Calculated properties

| compound | space group | system | method | remark | result | experiment |
|---|---|---|---|---|---|---|
| CaFeO7P2 | P-1 | - | r2SCAN+U | - | bulk over shear modulus 2.20; longitudinal sound speed 6.15 km/s; transverse sound speed 3.27 km/s; mean sound speed 3.66 km/s; Debye temperature 472 K; minimum lattice thermal conductivity 1.3 W/(m K) | - |
| AsBeNa | P6_3/mmc | biaxially strained by -2% in the (10-10) plane | r2SCAN | without LO-TO splitting | top optical phonon 610 cm-1 | - |
| BaCa4Se5 | C2/m | - | r2SCAN+rVV10 | - | elastic constant (C44) 29.2 GPa; elastic constant (C55) 35.6 GPa; elastic constant (C66) 43.0 GPa; elastic constant (C15) -4.7 GPa; elastic constant (C25) -8.6 GPa; elastic constant (C35) 11.6 GPa | - |
| amorphous 65.4ZnO·13.6In2O3·9.9Ga2O3·11.1SnO2 | - | - | r2SCAN+rVV10 | a learned potential made the glass | density 5.98 g/cm³ | - |
| AsCl2Hg2 | C2/m | - | r2SCAN+rVV10 shifted to the HSE06 gap | - | refractive index at 589 nm (nearly perpendicular to the bc plane) 2.55; refractive index at 589 nm (along b) 2.80; refractive index at 589 nm (at 10° from c) 2.82 | - |
| BaSr2CaSe4 | P2/m | -1% uniaxial strain along [100] | HSE06 | - | lowest optical phonon at the zone centre (negative if imaginary) 64.17 cm⁻¹ | - |
| CuMg14Zr | Amm2 | - | r2SCAN | - | volume 22 Å³/atom | - |
| GaO11V3Zn2 | P-1 | - | r2SCAN | - | bulk modulus 137 GPa | - |
| KS3Te | P-1 | - | r2SCAN+rVV10 shifted to the HSE06 gap | - | calculated onset above band gap 0.25 eV; onset of direct absorption at 10 per μm 2.92 eV; direct absorption at 589 nm 0.00 per μm; efficiency of an ideal solar cell 0.5 μm thick by direct absorption 14.4 % | - |
| Hg5Zn2Te7 | I-4m2 | - | r2SCAN | - | energy of formation -0.3 eV/atom | - |
| O5Si2Sr | Cmce | - | r2SCAN | - | highest mode slope 3.6 cm-1/GPa; highest mode Gruneisen parameter 0.41; least Gruneisen parameter of modes from 50 cm-1 0.25; bulk modulus 128 GPa | - |
| ScNiSb(110) [F-43m]/InP(110) [F-43m] junction | - | - | r2SCAN+rVV10 | - | work of separation 2.14 J/m²; shortest distance across 2.26 Å; interface dipole -0.176 eV | - |
| Ag3Au6Ge | P2_1/m | - | r2SCAN | - | mean Bader charge (Ag) 0.25 e; mean Bader charge (Au) -0.19 e; mean Bader charge (Ge) 0.41 e | - |
| Bi2O6U | P-3m1 | biaxially strained by +1.5% in the (0001) plane | HSE06+BSE | doubtful | binding energy of the lowest direct exciton 0.320 eV; energy of the lowest bright exciton 2.884 eV; refractive index at 589 nm with excitons 2.767 | - |
| cubic barium zirconium oxide | - | - | r2SCAN | - | static permittivity 54 | static permittivity = 43 (ceramic, at 1 MHz) |
| scandium sesquioxide | - | Mg–vacancy pair moving on the Sc sublattice, bixbyite, q=-4 | RPA+ on HSE06's orbitals | The guest and the vacancy have formal charges of one sign, so they may repel, and be kept together only by the definition; this method missed its lab check | migration barrier (in all three dimensions) 2.54 eV | - |
| Ba2CrSbO6 | Fm-3m | - | r2SCAN+U shifted to the HSE06 gap | - | onset of direct absorption at 10 per μm 4.89 eV; direct absorption at 589 nm 0.00 per μm; efficiency of an ideal solar cell 0.5 μm thick by direct absorption 0.3 % | - |
| Ga2Ir5Si | Pbam | - | r2SCAN | - | states at Fermi level with spin-orbit coupling 0.31 per eV per atom | - |
| Co2Ir3 | R-3m | - | LDA | - | calculated band gap 0.0 eV | - |
| C2H8BiGeNS4 | P2_1 | - | r2SCAN+rVV10 | - | energy above hull 24 meV/atom; cohesive energy 3.72 eV/atom; density 3.25 g/cm³; formation energy with spin-orbit coupling -0.295 eV/atom | - |
| Ca3OZn | I4/mcm | (1 1 2) face | r2SCAN | - | surface energy 0.8 J/m2 | - |
| GeSc2Se6Si | R3 | under biaxial strain of -4.5% in the (0001) plane, other dimensions fixed | r2SCAN+D3(BJ) | - | lowest optical phonon at the zone centre (negative if imaginary) 92.10 cm⁻¹ | - |
| Ba2O6TeZn | R-3m | - | r2SCAN | - | volume 14 Å³/atom | - |
| MgIr8 | I4/mmm | - | r2SCAN | - | shear modulus 182 GPa; Young's modulus 456 GPa; Poisson ratio 0.25; density 20.1 g/cm³; hydrostatic bulk modulus 307 GPa; universal anisotropy index 0.11 | - |